Simulation summary

## BiSbTe3 (space group P21/m), (100) surface, ending in Te over SbTe, from the bulk band edges
HSE06 results
surface IP: 5.2 eV

## cubic Co1 Mo6 Ru1 (space group #200)
optB86b-vdW results
computed bandgap: 0.0 eV